First-principles data

According to r2SCAN meta-GGA, Al5 Pd6 (Immm) has a mean Bader basin volume (Pd) of 21.8 Å³ and a mean Bader basin volume (Al) of 6.4 Å³. At the r2SCAN meta-GGA level, a dilute Te impurity in Eu1 Se3 Zr1 (Pnma) (remark: it replaces Se; with a chemical potential of -1.34 eV for the replaced atom) shows a heat of solution from its element of -0.39 eV. At the r2SCAN with HSE06's shift level, amorphous In63Zn37 oxide (remark: a learned potential made the glass) shows a refractive index at 633 nm of 2.157. According to r2SCAN meta-GGA, Sc6Ga2CN (Fm-3m) has a field gradient Vzz (Sc) of -9.69 ×10²¹ V/m², a field gradient's asymmetry (Sc) of 0.00, a quadrupole coupling size (Sc) of 51.5 MHz, a highest NQR line (Sc) of 11.0 MHz, a field gradient Vzz (Ga) of 0.00 ×10²¹ V/m² and a field gradient Vzz (C) of 0.00 ×10²¹ V/m². At the r2SCAN+U level, H1 Li1 O8 P2 V1 (P2₁) shows a nearest neighbours (H–O) of 1.03 Å, a nearest neighbours (P–O) of 1.50 Å, a nearest neighbours (V–O) of 1.76 Å and a nearest neighbours (Li–O) of 1.90 Å. According to r2SCAN meta-GGA, Al1 As6 Ga3 In2 (P1) has a lowest optical phonon at the zone centre (negative if imaginary) of 55.01 cm⁻¹. At the HSE06 hybrid DFT level, SrCa2P2 (P-3m1) shows a calculated least direct gap of 2.74 eV, a calculated band gap with spin-orbit coupling of 2.33 eV, a density of 2.66 g/cm³ and an energy above competing phases of -37 meV/atom. At the r2SCAN+rVV10 level, Ge1 Pd1 S2 Te1 (C2/m) shows a mean distance from Te to its 3 nearest neighbours of 2.584 Å.